According to r2SCAN meta-GGA, 27R-SiC (space group R3m) (at 300 K) has a frequency below which heat is carried (50%) of 167 cm-1 and a frequency below which heat is carried (90%) of 361 cm-1.
At the r2SCAN meta-GGA level, BaHfWN4 (space group P2_1/m) shows an electrons per atom (filled shells, Ba 5p) of 6.0, a band centre from the valence band top (filled shells, Ba 5p) of -11.94 eV, an electrons per atom (filled shells, Hf 5d) of 2.0, a band centre from the valence band top (filled shells, Hf 5d) of -3.01 eV, an electrons per atom (filled shells, W 5d) of 3.6 and a band centre from the valence band top (filled shells, W 5d) of -3.77 eV.
According to r2SCAN meta-GGA, La2RuAgZn (space group P21/m) has an interband ε2 (3 eV) of 13 and an interband ε2 (5 eV) of 5.9.
In experiments on SiP (Cmc21), the density is 2.4 g/cm³ (powder). According to r2SCAN+rVV10, SiP (space group P-3m1) has an energy above hull of 8 meV/atom, a cohesive energy of 4.35 eV/atom and a density of 2.36 g/cm³.
At the r2SCAN meta-GGA level, Sn4(C2O4)(PO4)2 (space group P2_1/c) shows an electrons per atom (filled shells, Sn 5s) of 1.7, a band centre from the valence band top (filled shells, Sn 5s) of -3.70 eV, an electrons per atom (filled shells, Sn 5p) of 1.1, a band centre from the valence band top (filled shells, Sn 5p) of -3.61 eV, an electrons per atom (filled shells, C 2p) of 1.5 and a band centre from the valence band top (filled shells, C 2p) of -6.75 eV.
At the r2SCAN meta-GGA level, Cr2VTe4 (space group C2/m) shows a site moments (Cr) of 3.32 μB and a site moments (V) of 2.45 μB.
According to AM05, Au3SnBi2 (space group Fmmm) has a density of states within about 0.4 eV of the Fermi level of 0.452 states/eV per atom.
At the r2SCAN meta-GGA level, Al3Ga/a-HfSiO4 (remark: a learned potential made the glass) shows a work function of the parted electrode of 4.185 eV and a unrelaxed work of separation of 1.157 J/m².
According to MS2, AlNbO4 (space group F-43m) has a volume of 23.6 Å³/atom.
At the r2SCAN meta-GGA level, Cd3SbBr3 (space group Pm-3m) shows a density of states within about 0.2 eV of the Fermi level of 0.119 states/eV per atom, a shear modulus (Hill average) of 20.15 GPa, a Young's modulus (Hill average) of 52.80 GPa, an elastic constant C11 of 86.78 GPa, an elastic constant C12 of 26.04 GPa and an elastic constant C44 of 15.23 GPa.
According to r2SCAN+U, Ge2MoO6 (space group C2/c) has a bulk modulus of 81 GPa.
According to r2SCAN+rVV10 with HSE06 band edges, cobalt replacing germanium in Hg2GeSiAs4 (space group I-4) (growth conditions giving the lowest defect formation energy) (remark: further charges may be stable) has a formation energy with Fermi level in mid gap of 1.92 eV.